| Formula | Space group | Theory | Mean ε2 over 800–2500 nm (interband only, no Drude term) |
|---|---|---|---|
| Fe<sub>6</sub>Co | R-3, no. 148 | DFT (r2SCAN) | 21 |
| beta-DyAl<sub>3</sub> | - | DFT (r2SCAN) | 41 |
| Ti<sub>6</sub>NiC<sub>4</sub> | Cmcm, no. 63 | DFT (r2SCAN) | 38 |
| MgNb<sub>2</sub>Ru<sub>3</sub> | P4/mmm, no. 123 | DFT (r2SCAN) | 34 |
| SrZn<sub>2</sub>InSn | I4mm, no. 107 | DFT (r2SCAN) | 18 |
| Hf<sub>6</sub>ZnSb<sub>2</sub> | P-62m, no. 189 | DFT (r2SCAN) | 27 |
| Li<sub>3</sub>Pt<sub>2</sub>P | I4<sub>1</sub>/amd, no. 141 | DFT (r2SCAN) | 29 |
| Sr<sub>2</sub>CuSn<sub>3</sub> | Fmmm, no. 69 | DFT (r2SCAN) | 16 |
| Zr2Ir | Pnma | DFT (r2SCAN) | 32 |
| YPd<sub>7</sub>Sb<sub>2</sub> | I4/mmm, no. 139 | DFT (r2SCAN) | 27 |
| ScRuAl | Pnma, no. 62 | DFT (r2SCAN) | 37 |
| HfAg<sub>2</sub> | I4/mmm, no. 139 | DFT (r2SCAN) | 23 |
| Ag<sub>5</sub>Au<sub>2</sub>Te<sub>4</sub> | C2/m, no. 12 | r2SCAN+rVV10 | 7.0 |
| PdTi<sub>3</sub>Te<sub>6</sub> | R-3, no. 148 | DFT (r2SCAN) | 24 |
| ScRuSn | Cmcm, no. 63 | DFT (r2SCAN) | 22 |
| Ca<sub>3</sub>Rh<sub>2</sub>Pd<sub>2</sub>As<sub>4</sub> | P-3m1, no. 164 | DFT (r2SCAN) | 20 |